DFT results

We ran DFT-r2SCAN on Mn5Fe2 (C2/c) (remark: metallic, and in good metals electrons carry most of the heat) and found that its bulk modulus divided by modulus of rigidity is 2.27, its compressional wave velocity is 4.60 km/s, its transverse acoustic velocity is 2.42 km/s, its average sound speed v<sub>avg</sub> is 2.71 km/s, its Debye temperature T<sub>D</sub> is 340 K and its κ<sub>L</sub>,min is 0.94 W/(m K).